compound & symmetry & case & method & remark & result \\
\hline
MgRu₂Al₁₀ & #63 & - & r2SCAN meta-GGA & - & ħω_p (intraband, unscreened) 2.37 eV; unscreened plasma energy (minimum over polarisation directions) 2.12 eV; ħω of the lowest plasmon 17.40 eV; absorptance averaged over the solar spectrum in the opaque limit 42 %; T_vis of a 10 nm film 13 %; width of the energy range where the principal components of Re ε differ in sign 0.00 eV \\
CaSiN₂ & #122 & - & r2SCAN meta-GGA & - & Fröhlich polaron constant α of conduction electrons 2.55; polaron binding energy for electrons 182 meV; polaron mass for electrons 2.5 mₑ; hole polaron coupling constant (Froehlich alpha) 2.76; binding energy E_pol of a hole polaron 193 meV; hole-polaron mass m_pol 2.8 mₑ \\
Th₆Cd₂₃ & #225 & - & r2SCAN meta-GGA & - & shear modulus 33.0 GPa; Young's modulus E 85.8 GPa; Poisson ratio 0.30; volumetric mass density 9.59 g/cm^3; hydrostatic bulk modulus 72.2 GPa; universal elastic anisotropy index 0.23 \\
MgZn₂(AsO₄)₂ & #14 & Zn-site Li (Li_Zn) & HSE06 hybrid DFT & further charges may be stable & (0/1−) level relative to the valence band maximum 0.84 eV; (0/1−) level's depth below the conduction band minimum 4.05 eV \\